Task: estimate the r2SCAN+rVV10 result for indium phosphide (110) covered by potassium tetrachloropalladate(II) (201).
Answer: interface separation energy 0.259 J m⁻², shortest interatomic distance across the interface 2.69 Å and interface dipole Δ -1.15 eV

Q: What does r2SCAN+rVV10 give for neodymium oxybromide (001) covered by vanadium nitride (100) (remark: this method failed a lab check: work of separation)?
A: The interface separation energy is 0.41 J m⁻².

Q: What does r2SCAN+rVV10 give for rhombohedral indium monoselenide (0001) covered by gallium(II) sulfide (0001)?
A: The interface separation energy is 0.207 J m⁻², the shortest interatomic distance across the interface is 3.56 Å and the interface dipole Δ is -0.0554 eV.

Task: estimate the r2SCAN+rVV10 result for cadmium telluride (110) covered by rubidium fluoride (100).
Answer: interface separation energy 0.247 J m⁻², shortest interatomic distance across the interface 2.28 Å and interface dipole Δ -1.93 eV

Task: estimate the r2SCAN+rVV10 result for lead selenide (100) covered by V2B3(010) (remark: this method failed a lab check: work of separation).
Answer: interface separation energy 2.02 J m⁻²

Q: What does r2SCAN+rVV10 give for Ba2ZnN2(001) covered by SrZn2P2(0001), coincidence cell 3?
A: The interface separation energy is 1.09 J m⁻², the shortest interatomic distance across the interface is 1.92 Å and the interface dipole Δ is 2.87 eV.

Task: estimate the r2SCAN+rVV10 result for gallium arsenide (110) covered by orthorhombic perovskite barium titanate (010).
Answer: interface separation energy 1.14 J m⁻², shortest interatomic distance across the interface 1.97 Å and interface dipole Δ -1.69 eV

Q: What does r2SCAN+rVV10 give for Im-3m Li(100) on I4/mmm Mn3Ga(001)?
A: The interface separation energy is 1.81 J m⁻², the shortest interatomic distance across the interface is 2.79 Å and the CPD is -1.19 eV.

Q: What does r2SCAN+rVV10 give for lanthanum tantalate (100) covered by barium oxide (100)?
A: The interface separation energy is 1.21 J m⁻², the shortest interatomic distance across the interface is 2.31 Å and the interface dipole Δ is -1.64 eV.

Task: estimate the r2SCAN+rVV10 result for yttrium oxide (110) covered by cadmium(0001) (remark: this method failed a lab check: work of separation).
Answer: interface separation energy 0.747 J m⁻²

Q: What does r2SCAN+rVV10 give for tin selenide (100) [Pnma] covered by indium monoselenide (0001) [P63/mmc]?
A: The interface separation energy is 0.278 J m⁻², the shortest interatomic distance across the interface is 3.43 Å and the interface dipole Δ is 0.0219 eV.

Q: What does r2SCAN+rVV10 give for scandium monosilicide (001) covered by HfW2(110)?
A: The interface separation energy is 4.09 J m⁻², the shortest interatomic distance across the interface is 2.41 Å and the CPD is -0.0215 eV.

Q: What does r2SCAN+rVV10 give for aluminum arsenate (01-12) covered by dicobalt silicide (001) (remark: this method failed a lab check: work of separation)?
A: The interface separation energy is 1.68 J m⁻².

Q: What does r2SCAN+rVV10 give for magnesium fluoride (110) covered by dicobalt silicide (101) (remark: this method failed a lab check: work of separation)?
A: The interface separation energy is 0.65 J m⁻².

Task: estimate the r2SCAN+rVV10 result for Sr3SnO(111) covered by Pt6Si5(001).
Answer: interface separation energy 2.79 J m⁻², shortest interatomic distance across the interface 2.75 Å and CPD 2.13 eV

Q: What does r2SCAN+rVV10 give for the titanium nitride (001) (rock salt type)/indium(101) interface?
A: The work of interfacial separation per unit area is 1.04 J m⁻², the work of adhesion (limited to the metal's work of cohesion) is 1.03 J m⁻², the wetting angle is 0 ° and the interfacial separation is 2.95 Å.

Q: What does r2SCAN+rVV10 give for P-3m1 SnS2(0001) on R-3m Bi2Te2S(0001)?
A: The interface separation energy is 0.224 J m⁻², the shortest interatomic distance across the interface is 3.60 Å and the interface dipole Δ is 0.125 eV.

Q: What does r2SCAN+rVV10 give for trinickel diselenide (10-11) covered by niobium(100)?
A: The interface separation energy is 3.39 J m⁻², the shortest interatomic distance across the interface is 2.44 Å and the CPD is -1.01 eV.

Q: What does r2SCAN+rVV10 give for body-centered cubic tungsten(100) covered by scandium monoselenide (100), coincidence cell 3?
A: The interface separation energy is 2.69 J m⁻², the shortest interatomic distance across the interface is 2.56 Å and the CPD is -1.57 eV.

Task: estimate the r2SCAN+rVV10 result for copper tungsten sulfide (001) covered by yttrium phosphide (100) (remark: this method failed a lab check: work of separation).
Answer: interface separation energy 0.56 J m⁻²

Task: estimate the r2SCAN+rVV10 result for bilayer NbPdTe5 (remark: this method failed a lab check: work of separation).
Answer: separation work 0.328 J m⁻²

Q: What does r2SCAN+rVV10 give for rubidium hexachlorotellurate (100) covered by strontium yttrium oxide (001)?
A: The interface separation energy is 0.41 J m⁻², the shortest interatomic distance across the interface is 2.81 Å and the interface dipole Δ is 1.32 eV.

Task: estimate the r2SCAN+rVV10 result for SrNiF6(11-20) covered by vanadium monoboride (010) (remark: this method failed a lab check: work of separation).
Answer: interface separation energy 4.92 J m⁻²

Q: What does r2SCAN+rVV10 give for barium hexafluorogermanate (11-20) covered by zirconium disulfide (0001)?
A: The interface separation energy is 0.211 J m⁻², the shortest interatomic distance across the interface is 2.85 Å and the interface dipole Δ is 0.0426 eV.